{"formula": "rhombohedral Zr7I6Br8", "sg": "R3", "case": "temperature: 900, bands: hse06, carriers: holes, doping: 19", "xc": "AMSET without the carriers' screening of phonons (r²SCAN's bands fitted to HSE06's, with spin-orbit coupling)", "thermoelectric power from AMSET for 10¹⁹ holes/cm³ at 900 K [μV/K]": 440, "AMSET power factor S²σ at optimal hole doping at 900 K [μW/(cm K²)]": 29.6, "maximum p-type power factor along the best axis at 900 K from AMSET [μW/(cm K²)]": 43.9, "ratio of the maximum p-type power factor along the best axis to the worst-axis power factor at the same carrier concentration (AMSET, 900 K)": 41.8, "p-type zT_max at 900 K for an assumed κ_lat": 1.94}
{"formula": "FeB-type HfSi", "sg": "Pnma", "case": "(100) surface, ending in Hf over Si", "xc": "r2SCAN meta-GGA", "mean in-plane tensile surface stress [N/m]": -0.3}
{"formula": "tetragonal Sr2Ge2Sb", "sg": "P4/mbm", "xc": "r²SCAN+rVV10", "interband contribution to ε_2 at 3 eV": 8.0, "interband contribution to ε_2 at 5 eV": 5.1}
{"formula": "cubic FrCsTiCl6", "sg": "F-43m", "xc": "r²SCAN+D3(BJ)-ATM", "mean atomic volume [Å³/atom]": 30}
{"formula": "rhombohedral CsLiInBi", "sg": "R3m", "xc": "DFT (PBEsol)", "lowest optical phonon frequency at Γ (imaginary shown as negative) [cm⁻¹]": 46.27}
{"formula": "Rb2PtC2(10-10)/ZrS2(0001)", "xc": "r²SCAN+rVV10 with HSE06 band edges", "band offset VBM(Rb2PtC2) − VBM(ZrS2) [eV]": 1.43, "band offset CBM(Rb2PtC2) − CBM(ZrS2) [eV]": 1.25}
{"formula": "tetragonal CuMg2InS4", "sg": "I-42m", "xc": "r2SCAN meta-GGA", "gravimetric heat capacity at constant volume (298 K) [J/g·K]": 0.503}
{"formula": "tetragonal Sr2Ag4Zn3Al", "sg": "P-4m2", "xc": "r2SCAN meta-GGA", "absolute value of the nuclear quadrupole coupling constant of aluminum [MHz]": 3.85, "highest NQR transition frequency for Al [MHz]": 1.15}
{"formula": "C2/m As2Te3(100) on R-3m RbErS2(0001)", "xc": "r²SCAN+rVV10 with HSE06 band edges", "remark": "4f levels left out", "band offset VBM(As2Te3) − VBM(RbErS2) [eV]": -0.455, "band offset CBM(As2Te3) − CBM(RbErS2) [eV]": -2.95}
{"formula": "rhombohedral ZnAlAsS", "sg": "R3m", "case": "mobile holes (h⁺)", "xc": "r²SCAN with spin–orbit coupling", "300 K Seebeck coefficient when doped to 1e+18 carriers per cubic centimeter [μV/K]": 419, "300 K Seebeck coefficient when doped to 1e+19 carriers per cubic centimeter [μV/K]": 233, "300 K Seebeck coefficient when doped to 1e+20 carriers per cubic centimeter [μV/K]": 106, "300 K Seebeck coefficient when doped to 1e+21 carriers per cubic centimeter [μV/K]": 43}
{"formula": "monoclinic Ca6MgAg5", "sg": "P2/m", "xc": "r2SCAN meta-GGA", "interband contribution to ε_2 at 3 eV": 4.4, "interband contribution to ε_2 at 5 eV": 2.9}
{"formula": "monoclinic C13H9BF2N2S", "sg": "Cc", "xc": "r²SCAN+rVV10", "ratio of bulk modulus to shear modulus": 2.03, "compressional wave velocity [km s⁻¹]": 3.37, "shear wave velocity [km s⁻¹]": 1.84, "average speed of sound [km s⁻¹]": 2.05, "Debye temperature [K]": 281, "minimum phonon thermal conductivity [W/(m·K)]": 0.83}
{"formula": "La2Pd3PtGa2", "sg": "P3m1", "xc": "r2SCAN meta-GGA", "N(E_F) including spin-orbit coupling [per eV per atom]": 0.48}
{"formula": "orthorhombic In7P3As3Sb", "sg": "Imm2", "xc": "DFT (PBEsol)", "E_form [eV atom⁻¹]": -0.2}
{"formula": "Cs2YBiTe", "sg": "Pbcm", "xc": "r2SCAN meta-GGA", "magnetic moment [μB per atom]": 0.0}
{"formula": "cubic Laves phase NbCr2", "case": "+1.6% strain applied along the [001] axis", "xc": "MS-B86bl", "mean density of states in a window of roughly ±0.2 eV centred on E_F [states/eV per atom]": 1.063, "strain energy [meV atom⁻¹]": 0.985, "σ (uniaxial, tension positive) [GPa]": 1.713}
{"formula": "Pm-3m TbZn(110) on Fm-3m SrF2(111)", "xc": "r²SCAN+rVV10", "remark": "this method failed a lab check: work of separation", "work of separation (WoS) [J/m2]": 0.81}
{"formula": "orthorhombic Sc6AuC4", "sg": "Cmcm", "xc": "r2SCAN meta-GGA", "interband contribution to ε_2 at 0.5 eV": 14, "interband contribution to ε_2 at 0.75 eV": 19, "interband contribution to ε_2 at 1 eV": 23, "interband contribution to ε_2 at 1.25 eV": 19, "interband contribution to ε_2 at 1.5 eV": 16, "interband contribution to ε_2 at 2 eV": 15}
{"formula": "hexagonal In2S3", "sg": "P6_1", "xc": "r²SCAN+rVV10", "convex hull distance ΔE_hull [meV atom⁻¹]": 42, "energy of cohesion [eV atom⁻¹]": 3.64, "density ρ [g/cm³]": 4.21, "measured": "In2S3 (I41/amd): cohesive energy = 3.45 eV per atom (heats of formation), density = 4.63 g/cm³"}
{"formula": "Ba2GaTaO6", "sg": "Fm-3m", "xc": "HSE06 hybrid DFT", "remark": "doubtful", "directionally averaged hole effective mass (harmonic mean) [m₀]": 1.272}
{"formula": "rhombohedral Mg2Ni3Cu", "sg": "R-3m", "xc": "r2SCAN meta-GGA", "interband contribution to ε_2 at 3 eV": 10, "interband contribution to ε_2 at 5 eV": 5.1}
{"formula": "orthorhombic Sr4Fe6O13", "sg": "Iba2", "xc": "r²SCAN+U", "mean net atomic charge of Sr from Bader analysis [e]": 1.61, "mean net atomic charge of Fe from Bader analysis [e]": 1.83, "mean net atomic charge of O from Bader analysis [e]": -1.34}
{"formula": "tetragonal La4MgZn", "sg": "P4/mmm", "xc": "r2SCAN meta-GGA", "absolute value of the nuclear quadrupole coupling constant of zinc [MHz]": 4.99, "highest NQR transition frequency for Zn [MHz]": 1.50}
{"formula": "hexagonal Hf3Nb2Ga3", "sg": "P6_3/mcm", "xc": "r2SCAN meta-GGA", "average on-site harmonic force constant for hafnium [N/m]": 154, "average on-site harmonic force constant for niobium [N/m]": 202, "average on-site harmonic force constant for gallium [N/m]": 153}